Calculated properties

Compound & Space group & System & Method & Remark & Result & observed \\
\hline
CePt4P2 (cerium platinum phosphide) & Pnma, #62 & - & r2SCAN & - & Im ε_inter at ħω = 3 eV 14; Im ε_inter at ħω = 5 eV 9.0 & - \\
Bi2Sb4SeTe8 & Cm, #8 & ultrathin sheet, 1-layer & r2SCAN+D3(BJ) & - & me* 0.12 m_0 & - \\
VMnIrPt & Pmmm & - & MACE-MPA-0 (machine-learned potential) & - & frequency of the lowest Γ-point optical mode (negative values denote imaginary frequencies) 96.77 cm^-1 & - \\
La0.46Hf0.37Zr0.17O1.77 glass & - & - & r2SCAN+rVV10 & a learned potential made the glass & Cahill-Pohl minimum thermal conductivity at 300 K 0.83 W/m-K; Cahill–Pohl κ_min(T → ∞) 0.92 W/m-K; longitudinal elastic wave speed 4.81 km s⁻¹; shear wave velocity 2.46 km s⁻¹ & - \\
BaCo2Si2O7 & C2/c, #15 & - & r2SCAN+U and HSE06 & - & maximum polar-mode LO frequency ωLO 1037 cm^-1 & - \\
MoNi2Si3 (molybdenum nickel silicide) & Pmc21, #26 & - & optPBE-vdW & - & ΔHf -0.39 eV per atom & - \\
C18H20CuN2O4 & P-1, #2 & - & r2SCAN+rVV10 shifted to the HSE06 gap & - & zero-frequency electronic refractive index 1.81; high-frequency dielectric constant 3.27; refractive index n (λ = 589 nm) 1.86; birefringence in the long-wavelength limit 0.504; 589 nm birefringence 0.571; Abbe number (νd) 20 & - \\
BaAgSbO4 & P-42c, #112 & - & TASK & - & me* 0.62 m_0 & - \\
CdGaSbSe & R3m, #160 & point defect Se_Sb & r2SCAN+rVV10 with HSE06 band edges & - & donor level (+1/0) above Ev 0.96 eV; donor level (+1/0) below Ec 0.01 eV & - \\
Ba3Sb2O & Pbam, #55 & mobile holes (h⁺) & HSE06 + SOC & - & thermoelectric power (TEP) at 900 K with doping of 1e+18 per cubic centimetre 162 μV K⁻¹; thermoelectric power (TEP) at 900 K with doping of 1e+19 per cubic centimetre 470 μV K⁻¹; thermoelectric power (TEP) at 900 K with doping of 1e+20 per cubic centimetre 293 μV K⁻¹; thermoelectric power (TEP) at 900 K with doping of 1e+21 per cubic centimetre 115 μV K⁻¹ & - \\
perovskite PrScO3 & - & - & HSE06 & 4f levels left out & calculated Eg^dir 6.10 eV; calculated band gap with SOC 6.06 eV & band gap = 4.74 eV \\
PtTiO4 & Cmmm & (010) surface & r2SCAN+U & - & E_surf 1.52 J/m2 & - \\
HfCo2Cu & P4/mmm & - & r2SCAN + SOC & - & magnetocrystalline anisotropy coefficient 1.80 MJ/m³; magnetocrystalline energy 0.29 meV per magnetic atom; μ₀M_spin 0.20 T & - \\
intermetallic SrMgIn & P4/nmm, #129 & - & r2SCAN & - & width of the photon-energy range with hyperbolic dispersion 0.06 eV; mean imaginary part of the interband dielectric function from 800 to 2500 nm 17 & - \\
FeCuP (iron copper phosphide) & P4/nmm, #129 & - & r2SCAN & - & Drude plasma frequency 1.90 eV; √⟨v_F²⟩ 2.86 ×10⁵ m/s; product of resistivity and mean free path 43.2 ×10⁻¹⁶ Ω m²; minimum plasma frequency 1.26 eV; largest principal plasma frequency 2.14 eV; ρλ product along the best axis 34.7 ×10⁻¹⁶ Ω m² & - \\
La2Cu4AuGe3 (lanthanum copper gold germanide) & P-4m2, #115 & - & r2SCAN & - & Drude plasma frequency 4.22 eV; √⟨v_F²⟩ 5.95 ×10⁵ m/s; product of resistivity and mean free path 18.6 ×10⁻¹⁶ Ω m²; minimum plasma frequency 3.21 eV; largest principal plasma frequency 4.64 eV; ρλ product along the best axis 15.9 ×10⁻¹⁶ Ω m² & - \\